Computed values

With r2SCAN meta-GGA, we obtain for Mg5Ga12Al2 (space group C2/m) a field gradient Vzz (Al) of 1.33 ×10²¹ V/m², a field gradient's asymmetry (Al) of 0.22, a quadrupole coupling size (Al) of 4.71 MHz and a highest NQR line (Al) of 1.40 MHz.
With r2SCAN+U+rVV10, we obtain for hexagonal Br9Rb3V2 (space group P6_3/mmc) a volume of 30.8 Å³/atom.